First-principles data

SrCaFeNbO6 (F-43m, No. 216) by r2SCAN + SOC → MAE per unit volume -0.067 MJ/m³, magnetocrystalline energy -0.052 meV per magnetic atom